| formula | symmetry | method | frequency of the highest polar LO mode [cm-1] |
|---|---|---|---|
| Al2CS | I-42d | r²SCAN | 852 |